terbium orthoferrite (space group Pnma) / HSE06 / unit cell volume 225.6 Å³ / number of atoms in the cell 20 / volume per atom 11.28 Å³
Y2AsN (space group P4/mmm) / PBEsol / unit cell volume 77.41 Å³ / number of formula units Z 1
AuAgSr2O4 (space group C2/m) / HSE06 / unit cell volume (16 atoms) 250.6 Å³ / volume per atom 15.66 Å³
WLiAsO6 (space group P42nm) / r2SCAN / unit cell volume 180.0 Å³ / number of atoms in the cell 18
GaAuSe2 (space group I-42d) / r²SCAN+D3(BJ) / unit cell volume 389.2 Å³ / number of atoms in the cell 16
HfSiS (space group P4/nmm) / r2SCAN / unit cell volume 99.74 Å³ / number of formula units Z 2
Mo2TcGe (space group P42/mmc) / PBEsol / unit cell volume 116.1 Å³ / number of atoms in the cell 8
TiMo2Si3 (space group Amm2) / PBEsol / unit cell volume 168.2 Å³ / number of formula units Z 2
Ir2Pb2O7 pyrochlore / r2SCAN / unit cell volume 1084 Å³ / number of atoms in the cell 88 / volume per atom 12.32 Å³
Ni3Cu2Ge2 (space group R-3m) / MACE-MPA-0 (machine-learned potential) / unit cell volume (hexagonal axes) 264.7 Å³ / number of formula units Z 3 / volume per atom 12.60 Å³
AuSbS2 (space group Cm) / rev-vdW-DF2 / unit cell volume 187.1 Å³ / number of atoms in the cell 8
Gd3Au3Ga8 (space group Immm) / PBE+U / unit cell volume 546.3 Å³ / number of formula units Z 2 / volume per atom 19.51 Å³